First-principles data

- Rh2YSi2 (I4/mmm, No. 139): r2SCAN meta-GGA ε_2^inter(0.5 eV) 43, ε_2^inter(0.75 eV) 38, ε_2^inter(1 eV) 36, ε_2^inter(1.25 eV) 24, ε_2^inter(1.5 eV) 21, ε_2^inter(2 eV) 17
- Zr3Ru4In (R-3m), (01-12) surface, ending in half a plane of Ru over 2 Zr, 2 Ru and ZrIn and, on the other side, ending in half a plane of Ru over ZrIn, 2 Ru and 2 Zr: r2SCAN meta-GGA averaged surface energy E_surf 2.47 J/m^2, directionally averaged mean tensile surface stress f 2.6 N/m
- AlCuOSe (P4/nmm, No. 129), free holes: r2SCAN + spin-orbit coupling (remark: The undoped crystal's own electrons and holes change the coefficient by 10 μV/K or more up to 10²¹ per cm³ at 300 K, up to 10²¹ at 600 K and up to 10²¹ at 900 K, and the second set's often at heavier doping and lower temperature too. Those values hang on the overlap, and on giving electrons and holes the same relaxation time. r2SCAN can close a real gap. HSE06 gives these bands no gap) peak thermoelectric power factor per relaxation time at 300 K 14 ×10¹⁰ W/(m K² s), peak thermoelectric power factor per relaxation time at 600 K 32 ×10¹⁰ W/(m K² s), peak thermoelectric power factor per relaxation time at 900 K 39 ×10¹⁰ W/(m K² s)
- Mg2Ag14Te9 (P-1, No. 2): r2SCAN+rVV10 mean atoms-in-molecules (AIM) basin volume for Ag 21.7 Å^3, mean atoms-in-molecules (AIM) basin volume for Mg 7.1 Å^3, mean atoms-in-molecules (AIM) basin volume for Te 35.2 Å^3